PET-OMat-S (machine-learned potential) predicts that the (110) surface of RhPtNi2 (P4mm) (7.5 Å film) has a γ_surf of 2.16 J/m².
r²SCAN gives cubic Laves phase SrPd2(311) surface (Fd-3m, No. 227) a γ_surf of 1.07 J/m².
r2SCAN+rVV10 gives TbYSb2(10-11) surface (P-3m1, No. 164) a γ_surf of 1.14 J/m².
r2SCAN+rVV10 gives HgSnAs2(312) surface (I-42d, No. 122) a γ_surf of 0.64 J/m².